crystal  method  remark  κ at 300 K in the Allen-Feldman model [W/m·K]  coefficient of thermal diffusivity at 300 K [mm²/s]
amorphous hafnium yttrium aluminum oxynitride (Y/(Hf+Y+Al) = 0.22, Al/(Hf+Y+Al) = 0.18, N/(N+O) = 0.2)  r2SCAN+rVV10  a learned potential made the glass; this method failed its lab check; its conductivities tend to be low  0.793  0.330
a-As0.39Te0.31Ge0.3  r2SCAN+rVV10  a learned potential made the glass; this method failed its lab check; its conductivities tend to be low  0.156  0.114
a-Ti0.8Bi0.2O1.9  r2SCAN+rVV10  a learned potential made the glass; this method failed its lab check; its conductivities tend to be low  0.959  0.380
a-Si0.6Al0.4O1.8  r2SCAN+rVV10  a learned potential made the glass; this method failed its lab check; its conductivities tend to be low  0.931  0.509
a-C-Si (46 at.% Si, balance C, 2.598 g/cm3)  r2SCAN+rVV10  a learned potential made the glass; the glass is under strong stress; this method failed its lab check; its conductivities tend to be low  1.30  0.647
amorphous Zn60In30W10 oxide  r2SCAN+rVV10  a learned potential made the glass; this method failed its lab check; its conductivities tend to be low  0.717  0.276
a-Si0.85Al0.09Sr0.06O1.9  r2SCAN+rVV10  a learned potential made the glass; this method failed its lab check; its conductivities tend to be low  0.895  0.522
a-Hf0.83Lu0.17O1.92  r2SCAN+rVV10  a learned potential made the glass; this method failed its lab check; its conductivities tend to be low  0.807  0.321
a-Si0.54Ge0.27Al0.19O1.91  r2SCAN+rVV10  a learned potential made the glass; the cells have voids; this method failed its lab check; its conductivities tend to be low  0.769  0.438
a-Se0.56Sb0.26Ge0.18  r2SCAN+rVV10  a learned potential made the glass; this method failed its lab check; its conductivities tend to be low  0.156  0.118
a-Se0.69As0.24Sb0.07  r2SCAN+rVV10  a learned potential made the glass; this method failed its lab check; its conductivities tend to be low  0.141  0.106
a-Zn0.6Sn0.32Al0.08O1.36  r2SCAN+rVV10  a learned potential made the glass; this method failed its lab check; its conductivities tend to be low  0.791  0.304
a-Al0.21Si0.1Te0.69O1.9  r2SCAN+rVV10  a learned potential made the glass; this method failed its lab check; its conductivities tend to be low  0.545  0.269
a-Hf0.7Zn0.3O1.7  r2SCAN+rVV10  a learned potential made the glass; this method failed its lab check; its conductivities tend to be low  0.838  0.319
amorphous silicon magnesium oxynitride (Mg/(Si+Mg) = 0.06, N/(N+O) = 0.73)  r2SCAN+rVV10  a learned potential made the glass; this method failed its lab check; its conductivities tend to be low  1.24  0.615
a-Ta0.69Al0.26Ga0.05O2.19  r2SCAN+rVV10  a learned potential made the glass; this method failed its lab check; its conductivities tend to be low  0.683  0.309
amorphous Hf62La25Zr13 oxynitride with 31% N  r2SCAN+rVV10  a learned potential made the glass; this method failed its lab check; its conductivities tend to be low  0.763  0.333
a-Ge0.47Te0.27Se0.26  r2SCAN+rVV10  a learned potential made the glass; this method failed its lab check; its conductivities tend to be low  0.172  0.125
amorphous Nb50La35Hf15 oxide  r2SCAN+rVV10  a learned potential made the glass; this method failed its lab check; its conductivities tend to be low  0.731  0.324
a-Zr0.64Si0.36Ox  r2SCAN+rVV10  a learned potential made the glass; this method failed its lab check; its conductivities tend to be low  0.839  0.371
amorphous Ge17S83  r2SCAN+rVV10  a learned potential made the glass; this method failed its lab check; its conductivities tend to be low  0.162  0.123
amorphous Ge11Sb10Te79  r2SCAN+rVV10  a learned potential made the glass; this method failed its lab check; its conductivities tend to be low  0.138  0.121
amorphous Al91Mg9 oxide  r2SCAN+rVV10  a learned potential made the glass; this method failed its lab check; its conductivities tend to be low  1.56  0.622
amorphous silicon-boron-carbon-hydrogen (10 at.% Si, 42 at.% B, 41 at.% C and 7 at.% H, 2.721 g/cm3)  r2SCAN+rVV10  a learned potential made the glass; the glass is under strong stress; this method failed its lab check; its conductivities tend to be low  1.65  0.689
amorphous Al40Si30Mg23P7 oxide  r2SCAN+rVV10  a learned potential made the glass; this method failed its lab check; its conductivities tend to be low  1.12  0.499
a-Ta0.91Ti0.09O2.45  r2SCAN+rVV10  a learned potential made the glass; this method failed its lab check; its conductivities tend to be low  0.689  0.310
a-Hf0.85Ba0.15O1.85  r2SCAN+rVV10  a learned potential made the glass; this method failed its lab check; its conductivities tend to be low  0.710  0.303
amorphous Zr39Te61 oxide  r2SCAN+rVV10  a learned potential made the glass; this method failed its lab check; its conductivities tend to be low  0.574  0.275
a-In0.72Si0.22Ge0.06O1.64  r2SCAN+rVV10  a learned potential made the glass; this method failed its lab check; its conductivities tend to be low  0.666  0.286